Simulation summary

RPA@PBEsol run on monoclinic FeCoB2 (space group P2_1/m), P21/m chemical order, 60% hetero-pairs (remark: doubtful: it includes the strain energy of another functional's geometry) finished: energy per atom referenced to the Amm2 atomic arrangement = 22.87 meV/atom